First-principles data

1. (310)-oriented body-centered cubic V surface: r²SCAN surface formation energy 2.69 J/m2 [measured: V (bcc, Im-3m): mean surface energy = 2.5 J/m²]
2. (0001)-oriented hexagonal GaMn3 surface, film 4.2 angstroms in thickness: MACE-MPA-0 (machine-learned potential) surface formation energy 1.64 J/m2
3. (111)-oriented CsCl-type RhSc surface: PBE surface formation energy 1.81 J/m2
4. (001)-oriented AlPd2Ac surface (Cmcm), alternative termination: r²SCAN surface formation energy 1.02 J/m2